Simulation summary

Rb2Sc2F4BrCl3 [I4mm] was studied in PET-MAD-S 1.6 (machine-learned potential), where its aggregate shear-wave velocity V_S equals 2.751 km s⁻¹ and its θ_D from elastic constants equals 317.1 K.
Within PET-OMAD-S (machine-learned potential), hexagonal SiSn [P6₃mc, #186] (under biaxial strain of +3% in the (0001) plane, other dimensions fixed) (remark: without LO-TO splitting) is found to have a highest phonon wavenumber at q = 0 (without LO–TO splitting) of 315 cm^-1.
trigonal Cd₂CaP₂ [P-3m1, #164] (at a temperature of 300 K) was studied in DFT (r2SCAN), where its wavenumber below which vibrational modes carry 50% of the heat current equals 42 cm^-1 and its wavenumber below which vibrational modes carry 90% of the heat current equals 98 cm^-1.
Within r2SCAN+U, rhombohedral NpRbF₆ [R-3, #148] is found to have a Rb 4p orbital occupancy per atom of 6.0, a DOS-weighted average of E − E_VBM over occupied Rb 4p states of -8.10 eV, a Np 6d orbital occupancy per atom of 1.3, a DOS-weighted average of E − E_VBM over occupied Np 6d states of -4.22 eV, a Np 5f orbital occupancy per atom of 3.4 and a DOS-weighted average of E − E_VBM over occupied Np 5f states of -1.83 eV.